Simulation summary

Within HSE, tetragonal Al<sub>2</sub>CLaMn<sub>2</sub> (space group P4/mmm, #123) (remark: doubtful) is found to have a cell volume V (Z = 1) of 101.6 Å³.

MgAgAlTe3 (space group Cm) was studied in vdW-DF, where its volume of the unit cell (Z = 2) equals 408.3 Å³ and its volume per atom equals 34.03 Å³.